Calculated properties

compound, system, method, average phonon thermal conductivity at room temperature from Boltzmann transport with the PBEsol functional [W/m-K], lowest directional κL at room temperature from the PBEsol phonon Boltzmann transport equation [W/m-K], "κL,max/κL,min at room temperature from the PBEsol phonon BTE", "mean relative phonon linewidth at room temperature (BTE, PBEsol) [%]", ratio of off-diagonal to total phonon thermal conductivity at room temperature in a PBEsol BTE calculation [%], "orientation-averaged lattice thermal conductivity κ_lat including grain-boundary scattering (d = 20 nm, T = 300 K, PBEsol-BTE) [W/m-K]", observed
beta-Si3N4, "temperature: 300, grain: 20", Boltzmann equation in PBEsol, 153.06, 102.97, 2.46, 0.21, 0.15, 22.41, "thermal conductivity 29 W/(m K) (ceramic, hot-pressed sintered body)"